DFT results

ScCrSi in Pnma, no. 62; r²SCAN; Fermi-level density of states 0.33 per eV per atom
KSr2Nb3O9 in P-3m1; r²SCAN; Fermi-level density of states 0.21 per eV per atom
Heusler ScCu$_{2}$In in Fm$\bar{3}$m, no. 225; r²SCAN; Fermi-level density of states 0.36 per eV per atom
La$_{2}$ZrZn in P4mm, no. 99; r²SCAN; Fermi-level density of states 0.90 per eV per atom
CuAl7 in Fm-3m; r²SCAN; Fermi-level density of states 0.32 per eV per atom
La$_{5}$Si$_{5}$I$_{3}$ in C2/m, no. 12; r2SCAN+rVV10; Fermi-level density of states 0.34 per eV per atom
PdAu$_{2}$Sn$_{4}$ in R$\bar{3}$m, no. 166; r²SCAN; Fermi-level density of states 0.43 per eV per atom
MgPtP in Pmc2$_{1}$, no. 26; r²SCAN; Fermi-level density of states 0.17 per eV per atom
Mg$_{14}$AgAl in P4/mmm, no. 123; r²SCAN; Fermi-level density of states 0.37 per eV per atom
LiNiGa in P6$_{3}$/mmc, no. 194; r²SCAN; Fermi-level density of states 0.49 per eV per atom
L21 Ni$_{2}$NbAl; r²SCAN; Fermi-level density of states 0.54 per eV per atom
LaGe in Pnma, no. 62; r²SCAN; Fermi-level density of states 0.74 per eV per atom
FeRh$_{6}$Al in C2/m, no. 12; r²SCAN; Fermi-level density of states 0.77 per eV per atom
Ag$_{5}$Al in P2/m, no. 10; r²SCAN; Fermi-level density of states 0.26 per eV per atom
Mo5CrSi2 in P-4m2; r²SCAN; Fermi-level density of states 0.48 per eV per atom
Ta$_{4}$CP$_{2}$ in P$\bar{6}$2m, no. 189; r²SCAN; Fermi-level density of states 0.48 per eV per atom
Ba$_{3}$MgRh$_{2}$O$_{9}$ in P6$_{3}$/mmc, no. 194; r²SCAN; Fermi-level density of states 0.26 per eV per atom
Sc$_{4}$RuSb in P2$_{1}$/m, no. 11; r²SCAN; Fermi-level density of states 0.57 per eV per atom
ScCo4Ru in F-43m; r²SCAN; Fermi-level density of states 0.58 per eV per atom
Ti$_{2}$In in Cmcm, no. 63; r²SCAN; Fermi-level density of states 0.53 per eV per atom
La$_{3}$Mg$_{7}$In$_{4}$ in C2/m, no. 12; r²SCAN; Fermi-level density of states 0.36 per eV per atom
TbNiAl4 in Cmcm; r²SCAN; Fermi-level density of states 0.33 per eV per atom
Sc$_{4}$CSb$_{2}$ in I4/mmm, no. 139; r²SCAN; Fermi-level density of states 0.70 per eV per atom
La2PtGa7 in P4mm; r²SCAN; Fermi-level density of states 0.26 per eV per atom
La2NiIrGa in P4/nmm; r²SCAN; Fermi-level density of states 0.69 per eV per atom
Ba3Ag2In4 in C2/m; r²SCAN; Fermi-level density of states 0.66 per eV per atom
V$_{3}$CoNi$_{12}$ in P4/mmm, no. 123; r²SCAN; Fermi-level density of states 0.68 per eV per atom
Y$_{4}$Sb$_{3}$Te in Pm$\bar{3}$m, no. 221; r2SCAN+rVV10; Fermi-level density of states 0.24 per eV per atom
Zr$_{5}$TiZn$_{6}$ in Cmmm, no. 65; r²SCAN; Fermi-level density of states 0.18 per eV per atom
NbV2Pt9 in P4/mmm; r²SCAN; Fermi-level density of states 0.54 per eV per atom
Mn6Co5Rh in Immm; r²SCAN; Fermi-level density of states 0.77 per eV per atom
NiRh$_{4}$Ge$_{2}$ in R$\bar{3}$m, no. 166; r²SCAN; Fermi-level density of states 0.47 per eV per atom